When Nb3O7F (Cm) (at 300 K) is calculated with DFT-r2SCAN, the lattice thermal conductivity is 7.4 W/(m K), the isotopically pure lattice thermal conductivity is 7.4 W/(m K), the lattice thermal conductivity in 100 nm grains is 5.6 W/(m K), the lattice thermal diffusivity is 2.9 mm²/s, the isochoric heat capacity is 2.53 MJ/(m³ K) and the heat capacity weighted anharmonic linewidth percent of frequency is 2.7.
When MgZrO3 (R3c) (at 300 K) is calculated with DFT-r2SCAN, the lattice thermal conductivity (a) is 10 W/(m K), the lattice thermal conductivity (b) is 10 W/(m K) and the lattice thermal conductivity (c) is 11 W/(m K).
When hexagonal LaCl3 (P63/m) (at 600 K) is calculated with r2SCAN+rVV10, the lattice thermal conductivity is 1.4 W/(m K), the isotopically pure lattice thermal conductivity is 1.4 W/(m K), the lattice thermal conductivity in 100 nm grains is 1.2 W/(m K), the lattice thermal diffusivity is 0.90 mm²/s, the isochoric heat capacity is 1.55 MJ/(m³ K) and the heat capacity weighted anharmonic linewidth percent of frequency is 4.7.
When CoFeCrO4 (Imma) (at 300 K) is calculated with r2SCAN+U, the lattice thermal conductivity (a) is 28 W/(m K), the lattice thermal conductivity (b) is 31 W/(m K) and the lattice thermal conductivity (c) is 25 W/(m K).
When CaN (C2/m) (T/K = 300) is calculated with DFT-r2SCAN, the lattice thermal conductivity (a) is 4.3 W/(m K), the lattice thermal conductivity (b) is 9.3 W/(m K) and the lattice thermal conductivity (c) is 6.5 W/(m K).
When V2CoMg2O8 (Cmce) (T/K = 300) is calculated with r2SCAN+U, the lattice thermal conductivity (a) is 8.3 W/(m K), the lattice thermal conductivity (b) is 7.2 W/(m K) and the lattice thermal conductivity (c) is 8.4 W/(m K).
When PdNi7Si8 (P-1) (T/K = 300) is calculated with DFT-r2SCAN (remark: metallic, and in good metals electrons carry most of the heat; the lattice part leaves out scattering by electrons, so may be too high), the lattice thermal conductivity (a) is 6.6 W/(m K), the lattice thermal conductivity (b) is 6.7 W/(m K) and the lattice thermal conductivity (c) is 6.2 W/(m K).
When K3GdP2O8 (P21/m) (T/K = 300) is calculated with DFT-r2SCAN, the lattice thermal conductivity (a) is 0.96 W/(m K), the lattice thermal conductivity (b) is 1.4 W/(m K) and the lattice thermal conductivity (c) is 1.2 W/(m K).
When In2MnF8 (C2/m) (T/K = 300) is calculated with r2SCAN+U, the lattice thermal conductivity (a) is 3.2 W/(m K), the lattice thermal conductivity (b) is 2.5 W/(m K) and the lattice thermal conductivity (c) is 2.0 W/(m K).
When La3YS6 (R-3) (at 600 K) is calculated with r2SCAN+rVV10, the lattice thermal conductivity is 1.9 W/(m K), the isotopically pure lattice thermal conductivity is 1.9 W/(m K), the lattice thermal conductivity in 100 nm grains is 1.4 W/(m K), the lattice thermal diffusivity is 1.3 mm²/s, the isochoric heat capacity is 1.41 MJ/(m³ K) and the heat capacity weighted anharmonic linewidth percent of frequency is 3.2.
We ran DFT-r2SCAN on ZnGeAs2 (P-4m2) (T/K = 600) and found that its lattice thermal conductivity (a) is 12 W/(m K), its lattice thermal conductivity (b) is 12 W/(m K) and its lattice thermal conductivity (c) is 9.9 W/(m K).
We ran DFT-r2SCAN on LiNa3P2O7 (C2221) (T/K = 300) and found that its lattice thermal conductivity is 1.0 W/(m K), its isotopically pure lattice thermal conductivity is 1.0 W/(m K), its lattice thermal conductivity in 100 nm grains is 0.98 W/(m K), its lattice thermal diffusivity is 0.41 mm²/s and its isochoric heat capacity is 2.46 MJ/(m³ K).